First-principles data

[rev-vdW-DF2] Ba2MgCdPt4In2 [C222]: cell volume = 480.3 Å³, number of formula units Z = 2
[r²SCAN+rVV10] Mn3Rh3S8 [R-3m]: cell volume (hexagonal axes) = 749.3 Å³, number of atoms in the cell = 42
[r²SCAN] Cu2MgSnS4 [I-42m]: cell volume = 329.8 Å³, number of formula units Z = 2
[GGA-PBE] Mg3SmMnCu [Cmmm]: cell volume (Z = 8) = 1020 Å³, volume per atom = 21.25 Å³
[r²SCAN+rVV10] Pb2CdI6 [P-31m]: cell volume = 365.4 Å³, number of atoms in the cell = 9
[r²SCAN] GeNbO4 [R-3m]: cell volume (hexagonal axes) = 219.2 Å³, number of formula units Z = 3
[r²SCAN] aluminum orthoborate [C2/c]: cell volume = 299.6 Å³, number of atoms in the cell = 40
[r²SCAN] chromium monoboride [P63/mmc]: cell volume = 36.39 Å³, number of atoms in the cell = 4
[PBE+U] Cs2K2Mn3O6 [C2/m]: cell volume (Z = 2) = 576.2 Å³
[LDA] KIrS2 [R3m]: cell volume (hexagonal axes, Z = 3) = 229.1 Å³, volume per atom = 19.09 Å³
[GGA-PBEsol] Nb2CAs MAX phase [P63/mmc]: cell volume (Z = 2) = 112.2 Å³
[GGA-PBEsol] Ca2NiRh5B2 [P4/mbm]: cell volume = 266.2 Å³, number of formula units Z = 2, volume per atom = 13.31 Å³
[r²SCAN] Ca2Pd4InSi3 [P-4m2]: cell volume = 185.3 Å³, number of atoms in the cell = 10, volume per atom = 18.53 Å³
[GGA-PBE] ilmenite-type sodium bismuthate: cell volume (hexagonal axes) = 453.8 Å³, number of atoms in the cell = 30
[r²SCAN] thenardite (sodium sulfate) [Fddd]: cell volume = 699.1 Å³, number of formula units Z = 8
[vdW-DF3-opt2] monoclinic CuF2 [P21/c]: cell volume (Z = 2) = 70.38 Å³, volume per atom = 11.73 Å³